First-principles data

| compound | symmetry | system | method | remark | result |
|---|---|---|---|---|---|
| C6H6Br3N | No. 11 | - | r2SCAN+rVV10 | - | vibrational free energy at 50 K 188 meV atom⁻¹; vibrational free energy at 100 K 186 meV atom⁻¹; vibrational free energy at 200 K 176 meV atom⁻¹; vibrational free energy at 298 K 163 meV atom⁻¹; vibrational free energy at 600 K 99 meV atom⁻¹; vibrational free energy at 1000 K -25 meV atom⁻¹ |
| MoReS4 | - | sheet, isotropic in-plane strain of +1.5% | r²SCAN | - | calculated energy gap 0.00 eV |
| ZrSi3O8 | Cmmm | neutral Si vacancy (site 2 of 2), 24-atom cell | PBEsol | doubtful: the moment doesn't fit the electron count, so bands are partly filled on this k-mesh | calculated widest DOS gap near the Fermi level E_F 3.814 eV; calculated gap between the highest occupied and lowest unoccupied levels 0.000 eV |
| RbIn2TlSe4 | No. 187 | - | PET-OMAD-S (machine-learned potential) | - | min. optical phonon freq. at Γ (imag. as negative) 32.40 1/cm |
| TlYSiS4 | No. 11 | - | r2SCAN+rVV10 | - | Tl-site V_zz 6.41 ×10²¹ V/m²; asymmetry parameter η of the Tl EFG tensor 0.15; Y-site V_zz 6.63 ×10²¹ V/m²; asymmetry parameter η of the Y EFG tensor 0.72; Si-site V_zz -1.06 ×10²¹ V/m²; asymmetry parameter η of the Si EFG tensor 0.19 |
| In2Al4O9 | No. 165 | - | r²SCAN | - | shear modulus G 109 GPa; elastic modulus (E) 282 GPa; negative ratio of transverse to axial strain 0.29; density 5.42 g/cm3; B 223 GPa; A^U 0.37 |
| K2TcN3 | Cmcm | - | r²SCAN | - | r²SCAN energy gap without spin-orbit interaction 0.62 eV |
| CuPdZr2F11 | No. 12 | - | r²SCAN | - | transport spin polarization -100 % |
| Mo8P5 | Pm | neutral Mo vacancy (site 5 of 8), 26-atom cell | PBEsol | - | DOS within ~0.4 eV of E_F 0.589 states/eV per atom |
| Li2VI3F | No. 71 | - | HSE06 | - | maximum spin magnetic moment on a single atom 2.363 μB |
| LaCuO3 | No. 57 | evaluated at temperature T = 600 K | r²SCAN | - | lattice thermal conductivity along the a axis 4.0 W/(m·K); lattice thermal conductivity along [010] 3.7 W/(m·K); lattice thermal conductivity along the c axis 5.9 W/(m·K) |
| CaCuGa | No. 44 | - | r²SCAN | - | formation enthalpy -0.39 eV per atom |
| phosphorus sesquisulfide | No. 62 | - | r2SCAN+rVV10 | - | average partial charge on phosphorus by Bader partitioning 0.48 e; average partial charge on sulfur by Bader partitioning -0.64 e |
| Rb5Ce2Br12 | No. 12 | - | r2SCAN+U | - | spontaneous magnetization 0.016 T; DOS spin polarization at E_F 100 % |
| Ti2TaAl3 | No. 47 | - | PBEsol | - | compression modulus 135 GPa |
| CuInGeSe4 | No. 82 | aluminum-on-germanium substitution (AlGe) | r2SCAN+rVV10 with HSE06 band edges | - | acceptor ionization energy (−/0) 0.07 eV; (−/0) defect level below the bottom of the conduction band 1.67 eV |
| CaPd2Al4 | No. 136 | - | r²SCAN | - | compression modulus 100 GPa |
| Sc3FeRh4 | No. 123 | - | r2SCAN with spin–orbit coupling | - | Fe orbital magnetic moment (spin quantization axis along c) 0.060 μB |
| CrRu2Ga | No. 225 | - | LDA | - | min. optical phonon freq. at Γ (imag. as negative) 193.0 1/cm |
| MnFe2Pt2Ni5 | No. 123 | [100] axis strained uniaxially by -1% | CHGNet 0.3.0 (machine-learned potential) | - | total energy per atom referenced to zero strain 0.362 meV atom⁻¹; σ (uniaxial, tension positive) -0.981 GPa |
| film of Bi2Ru2O7(111) [Fd-3m] on GeSb2Te4(0001) [R-3m] | - | - | r2SCAN+rVV10 | - | d_min (film–substrate) 2.83 Å |
| La6Ge2Sb3Te | C2/m | - | r2SCAN+rVV10 | - | ρλ along the worst axis 46.4 ×10⁻¹⁶ Ω m² |
| Zn3Mn3O8 | No. 12 | - | r²SCAN | - | nearest-neighbour Mn–O distance 1.90 Å; nearest-neighbour Zn–O distance 1.95 Å |
| K3HoBi2Se6 | No. 12 | - | HSE06 | 4f levels left out | calculated energy gap 2.48 eV |
| lanthanum oxycarbonate | No. 15 | - | r²SCAN | - | C44 57.6 GPa; C55 57.4 GPa; C66 37.8 GPa; C15 0.7 GPa; C25 0.0 GPa; C35 0.4 GPa |
| CsFe2PdBr8 | No. 1 | - | HSE06 | - | calculated lowest direct bandgap 1.46 eV |
| silver dichromate | No. 2 | - | r2SCAN shifted to the HSE06 gap | - | static index of refraction (electronic only) 2.50; optical permittivity ε_opt 6.26; refractive index at a wavelength of 589 nm 2.84; long-wavelength birefringence 0.328; Δn at 589 nm 0.582; optical absorption edge at 1 μm⁻¹ (direct transitions only) 2.49 eV |
| spinel magnesium scandium sulfide | - | (3 1 0)-oriented surface | r²SCAN | - | surface energy γ 0.78 J/m2 |
| film of LaTe(100) [Fm-3m] on W(100) [Pm-3n] | - | - | r2SCAN+rVV10 | - | interface separation energy 2.10 J/m2; d_min (film–substrate) 2.84 Å; contact potential difference Φ(LaTe) − Φ(W) -2.21 eV |
| SrCu2O3 | Pmmn | at 5 GPa | HSE06 | - | DOS within ~0.4 eV of E_F 0.200 states/eV per atom |
| NaLi2MnBr6 | No. 1 | - | HSE06 | - | size of the largest magnetic moment inside any manganese atomic sphere 4.00 μB |
| LiAgGa2S4 | I-4 | - | r²SCAN | - | static ε_r 8.1 |